{"formula": "Bi2FeTa3O12", "sg": "Pc, No. 7", "xc": "r2SCAN+U, with HSE06's ε∞", "highest phonon frequency at Γ with the non-analytical term correction [cm^-1]": 896}